Computed values

r²SCAN run on EuIr2Ge2 (europium iridium germanide) (space group I4/mmm), lattice fixed to that of CaIr2Ge2 finished: net magnetic moment = 1.4 μB per atom
r²SCAN run on Ti3CoIr2 intermetallic (space group Cmmm) finished: field gradient Vzz (Co) = 3.55 ×10²¹ V/m², field gradient's asymmetry (Co) = 0.08, quadrupole coupling size (Co) = 36.0 MHz, highest NQR line (Co) = 7.71 MHz
r2SCAN+rVV10 run on C12H8ClNO5S (space group P-1) finished: volume = 11 Å³ per atom
r²SCAN run on Ba2In2Ge2As (space group C2/m) finished: interband ε2 (0.5 eV) = 10, interband ε2 (0.75 eV) = 8.7, interband ε2 (1 eV) = 11, interband ε2 (1.25 eV) = 13, interband ε2 (1.5 eV) = 17, interband ε2 (2 eV) = 19
r2SCAN+rVV10 run on C2/m Ni3Sn4(100) on Pmc21 AlInN2(100) [wurtzite (11-20)] finished: shortest distance across = 1.85 Å, interface dipole = 0.479 eV
r2SCAN+rVV10 run on Tl2Te (space group P-3m1) finished: density = 8.60 g/cm³, energy above competing phases = 27 meV/atom, cohesive energy = 2.72 eV/atom [experiment: Tl2Te (C2/c): cohesive energy 2.22 eV per atom (heats of formation)]
r²SCAN run on Cr2S3 (chromium sulfide) (space group P21/m) finished: energy above hull = 13 meV/atom, cohesive energy = 4.20 eV/atom, density = 3.79 g/cm³ [experiment: Cr2S3 (phase not stated): cohesive energy 4.05 eV per atom (heats of formation), density 3.77 g/cm³ (292 K)]
r²SCAN run on Cs2Ca2P6O18·2H2O (space group P21/c) finished: nearest neighbours (H–O) = 0.97 Å, nearest neighbours (P–O) = 1.48 Å, nearest neighbours (Ca–O) = 2.26 Å, nearest neighbours (Cs–O) = 3.06 Å
r2SCAN+rVV10 run on Rb3Ac2US6 (space group C2/m) finished: site moments (U) = 2.67 μB
rVV10 run on Hf4S2Se5Te (space group P3m1) finished: lowest optical phonon at the zone centre (negative if imaginary) = 14.46 cm⁻¹
r2SCAN+U+rVV10 run on CoPO3F·3H2O (space group P-1) finished: elastic constant (C45) = 0.6 GPa, elastic constant (C46) = -4.4 GPa, elastic constant (C56) = -6.8 GPa
r2SCAN+rVV10 with HSE06 band edges run on F-43m VFeSb(110) on Pm-3m ScF3(110) finished: valence offset (film less substrate) = 6.41 eV, conduction offset (film less substrate) = -0.93 eV
r²SCAN run on Au2HfAl intermetallic (space group Fm-3m) finished: nearest neighbours (Au–Al) = 2.85 Å, nearest neighbours (Au–Hf) = 2.85 Å
r2SCAN+rVV10 run on ZrSiS(001) [P4/nmm] on Sb2Te3(0001) [R-3m] finished: shortest distance across = 3.53 Å, interface dipole = 0.27 eV
r²SCAN run on InAl2NSb2 (space group Imm2) finished: density = 5.040 g/cm³, mean distance to the nearest neighbour = 2.206 Å, lattice constant a = 4.135 Å, lattice constant b = 12.12 Å, lattice constant c = 5.604 Å, mean distance from the Sb site to its 4 nearest neighbours = 2.702 Å
r2SCAN+rVV10 with HSE06 band edges run on vertical SnS2/SnSe2 heterostructure of monolayers finished: electron barrier from the lower sheet into the upper = 0.135 eV